With r²SCAN, harmonic, we obtain for Be3NiCo4GeSi (R3m, rhombohedral) an upper edge divided by lower edge of the lowest-frequency gap in the r2SCAN phonon spectrum (set to 1 without a gap) of 1.21, a vibrational zero-point energy at the r²SCAN level of 56.8 meV/atom, a r²SCAN-calculated S_vib at 298 K of 199 J/(mol K) and a CV per unit volume at 298 K (r²SCAN, harmonic) of 3.54 MJ/(m³·K).